Calculated properties

crystal, symmetry, theory, result
InCrTeO6, P321, r²SCAN+U+rVV10, volume of the unit cell 305.1 Å³; number of atoms in the cell 27; volume per atom 11.30 Å³
antifluorite Li2Te, Fm-3m, DFT-r2SCAN, volume of the unit cell 274.6 Å³; number of atoms in the cell 12
Zr3Te4, P2/m, r²SCAN+D4, volume of the unit cell 193.7 Å³; number of atoms in the cell 7
Ga3Al2Sb3Bi2, "R3m, no. 160", DFT-PBEsol, "volume of the unit cell (hexagonal axes, 30 atoms) 898.9 Å³; volume per atom 29.96 Å³"
NaK3N4Br2, "Cm, no. 8", DFT-HSE06, volume of the unit cell (20 atoms) 494.4 Å³; volume per atom 24.72 Å³
B2 LaMg, "Pm-3m, no. 221", DFT-HSE06, volume of the unit cell 63.23 Å³; number of formula units Z 1
Ra2MnWO6, Fm-3m, r²SCAN+U, volume of the unit cell (40 atoms) 579.2 Å³; volume per atom 14.48 Å³
V2HfO6, "C2/m, no. 12", r²SCAN+U, volume of the unit cell (18 atoms) 245.0 Å³
Hf2TiRu4Al, Pmmm, r²SCAN+SOC, volume of the unit cell (8 atoms) 123.0 Å³
Al4P2BiAs, "I-4, no. 82", WC, volume of the unit cell (Z = 2) 381.5 Å³
Ni4Sb3Te2, R-3m, DFT-r2SCAN, volume of the unit cell (hexagonal axes) 539.2 Å³; number of formula units Z 3
tetragonal dysprosium oxychloride, -, DFT-r2SCAN, volume of the unit cell 100.7 Å³; number of formula units Z 2
Ni2Co15Y2, "R-3m, no. 166", DFT-r2SCAN, volume of the unit cell (hexagonal axes) 717.1 Å³; number of formula units Z 3
Sn2Ge6Se5Te3, "Pm, no. 6", rVV10, volume of the unit cell 445.5 Å³; number of atoms in the cell 16
AlB5N4P2, "P3m1, no. 156", rev-vdW-DF2, volume of the unit cell (Z = 1) 138.8 Å³; volume per atom 11.57 Å³
Bi2Te3, R-3m, DFT (LDA), volume of the unit cell (hexagonal axes) 497.1 Å³; number of atoms in the cell 15